| crystal | space group | theory | result |
|---|---|---|---|
| trigonal BaCd2MgPd2 | P-3m1, No. 164 | HSE06 | lowest optical phonon frequency at Γ (imaginary shown as negative) 43.69 cm-1 |
| orthorhombic Al3GeNa4 | Pmm2, No. 25 | PET-OMAD-S (machine-learned potential) | lowest optical phonon frequency at Γ (imaginary shown as negative) 38.69 cm-1 |
| rhombohedral Al2Co3Mo3 | R32, No. 155 | MACE-MPA-0 (machine-learned potential) | polycrystalline shear modulus in the Voigt-Reuss-Hill approximation 53.01 GPa; E_VRH 146.7 GPa; single-crystal elastic constant C11 289.2 GPa; single-crystal elastic constant C12 195.9 GPa; single-crystal elastic constant C13 161.8 GPa; single-crystal elastic constant C33 278.9 GPa |
| monoclinic Ba2H8O8Sn | P21/c, No. 14 | r²SCAN | average volume of barium atoms by Bader partitioning 24.5 Å³; average volume of tin atoms by Bader partitioning 10.0 Å³; average volume of oxygen atoms by Bader partitioning 16.6 Å³; average volume of hydrogen atoms by Bader partitioning 2.2 Å³ |
| rhombohedral F6GePd | R-3, No. 148 | r²SCAN | principal component of the electric field gradient at the germanium site -0.35 ×10²¹ V/m²; ηQ(Ge) 0.00; magnitude of CQ(Ge) 1.67 MHz; highest nuclear quadrupole resonance frequency of germanium 0.278 MHz; principal component of the electric field gradient at the fluorine site 15.9 ×10²¹ V/m²; ηQ(F) 0.32 |
| Pd2AgSn8 | C2/m | r²SCAN | bare Drude plasma energy 4.76 eV; minimum principal-axis bare plasma energy ħω_p,min 4.36 eV; lowest bulk plasmon energy 12.61 eV; −ε1/ε2 at 633 nm 0.72; solar energy absorption of an opaque layer 27 %; visible light transmission (VLT) through a 10 nm film 17 % |
| 2H-LiNbS2 | P63/mmc | r²SCAN | electron–LO-phonon coupling constant αe 0.289; polaronic binding energy of a conduction electron 13 meV; effective mass of the electron polaron 0.63 mₑ; Frohlich coupling strength for holes 0.294; binding energy E_pol of a hole polaron 13 meV; polaron effective mass mp* (holes) 0.60 mₑ |
| monoclinic F4O2TeTl2 | C2/m, No. 12 | HSE06 | theoretical smallest direct gap 4.38 eV; theoretical Eg^SOC 4.02 eV; theoretical SOC-corrected minimum direct gap 4.30 eV |